DFT results

| Crystal | Symmetry | Theory | Remark | Result |
|---|---|---|---|---|
| NiMoHfSi2 | I-4m2 | r²SCAN+rVV10 | - | cell volume (10 atoms) 148.7 Å³ |
| IrCaSr2O6 | P21/c | r²SCAN | not the ground state | cell volume 275.3 Å³; number of formula units Z 2; volume per atom 13.77 Å³ |
| In4P2AsSb | R3m | MACE-MPA-0 (machine-learned potential) | - | cell volume (hexagonal axes) 709.9 Å³; number of formula units Z 3; volume per atom 29.58 Å³ |
| Zn3HgSe2Te2 | P3m1 | N12 | - | cell volume 216.2 Å³; number of formula units Z 1; volume per atom 27.03 Å³ |